Q: What does r²SCAN give for AgSbSiO₅ (space group Pnna)?
A: The nearest neighbours (Si–O) is 1.61 Å, the nearest neighbours (Sb–O) is 1.93 Å and the nearest neighbours (Ag–O) is 2.46 Å.

Task: estimate the r2SCAN+rVV10 result for Ba₂LiAs₂ (space group C2/m).
Answer: nearest neighbours (As–As) 2.50 Å, nearest neighbours (Li–As) 2.52 Å and nearest neighbours (Ba–As) 3.33 Å

Q: What does r²SCAN give for Ir₂Mg₂Ge₃ (space group C2/m)?
A: The nearest neighbours (Ir–Ge) is 2.48 Å and the nearest neighbours (Mg–Ir) is 2.72 Å.

Task: estimate the r²SCAN result for Cu₄Ag₃F₁₂ (space group I4/mmm).
Answer: nearest neighbours (Cu–F) 1.90 Å and nearest neighbours (Ag–F) 2.48 Å

Q: What does r²SCAN give for VBeNaS₃ (space group Cmcm)?
A: The nearest neighbours (Be–S) is 2.09 Å, the nearest neighbours (V–S) is 2.43 Å and the nearest neighbours (Na–S) is 2.88 Å.

Q: What does r2SCAN+rVV10 give for NaCl·H₂O (space group Pmma)?
A: The nearest neighbours (O–H) is 0.98 Å, the nearest neighbours (H–Cl) is 2.21 Å and the nearest neighbours (Na–O) is 2.34 Å.

Q: What does r2SCAN+rVV10 give for Cs₅GeP₃ (space group Pnma)?
A: The nearest neighbours (Ge–P) is 2.26 Å, the nearest neighbours (Cs–P) is 3.47 Å and the nearest neighbours (Cs–Cs) is 3.67 Å.

Task: estimate the r2SCAN+U result for Cs4NpBr7 (space group C2/m).
Answer: nearest neighbours (Np–Br) 2.86 Å and nearest neighbours (Cs–Br) 3.53 Å

Q: What does r²SCAN give for Ni₂HfSc (space group Fm-3m)?
A: The nearest neighbours (Hf–Ni) is 2.73 Å and the nearest neighbours (Sc–Ni) is 2.73 Å.

Task: estimate the r2SCAN+U result for K₂CuSe₂O₆ (space group C2/m).
Answer: nearest neighbours (Se–O) 1.67 Å, nearest neighbours (Cu–O) 1.99 Å and nearest neighbours (K–O) 2.71 Å

Task: estimate the r2SCAN+rVV10 result for CuTlSbTe₃ (space group P2₁/m).
Answer: nearest neighbours (Cu–Cu) 2.55 Å, nearest neighbours (Cu–Te) 2.60 Å, nearest neighbours (Sb–Te) 3.00 Å and nearest neighbours (Tl–Te) 3.38 Å

Task: estimate the r²SCAN result for Al₂PtIrSr (space group P4/nmm).
Answer: nearest neighbours (Ir–Al) 2.47 Å, nearest neighbours (Pt–Al) 2.54 Å and nearest neighbours (Sr–Ir) 3.26 Å

Q: What does r²SCAN give for Rh₂Zr₆N (space group P2₁/c)?
A: The nearest neighbours (Zr–N) is 2.26 Å and the nearest neighbours (Zr–Rh) is 2.62 Å.

Task: estimate the r²SCAN result for CuZrY (space group C2/m).
Answer: nearest neighbours (Zr–Cu) 2.79 Å and nearest neighbours (Y–Cu) 2.84 Å

Q: What does r2SCAN+rVV10 give for C₁₀H₁₂N₄O₅S₂Zn (space group C2/c)?
A: The nearest neighbours (C–S) is 1.73 Å and the nearest neighbours (Zn–O) is 1.98 Å.

Q: What does r²SCAN give for YPd2Sn2 (space group P4/nmm)?
A: The nearest neighbours (Pd–Sn) is 2.56 Å and the nearest neighbours (Y–Sn) is 3.34 Å.